DFT results

When Sn2TaSe6 [C2/m] is calculated with r²SCAN+rVV10, the elastic constant C46 is 14.8 GPa.

When a sheet of SnTeS4 [C2/m] (3 layers) is calculated with HSE06+D3, the energy of cleavage is 0.22 J/m².

When AlCdSbSe [R3m] (at 600 K) is calculated with r²SCAN+rVV10, the 50% thermal conductivity accumulation frequency is 38 cm⁻¹ and the 90% thermal conductivity accumulation frequency is 83 cm⁻¹.

We ran r²SCAN+rVV10 on amorphous Zn57In29Ga14 oxide (remark: a learned potential made the glass) and found that its harmonic vibrational heat capacity per unit mass at 100 K is 0.205 J/(g K), its harmonic vibrational heat capacity per unit mass at 150 K is 0.293 J/(g K), its harmonic vibrational heat capacity per unit mass at 200 K is 0.359 J/(g K), its harmonic vibrational heat capacity per unit mass at 250 K is 0.406 J/(g K), its harmonic vibrational heat capacity per unit mass at 300 K is 0.440 J/(g K) and its harmonic vibrational heat capacity per unit mass at 400 K is 0.482 J/(g K).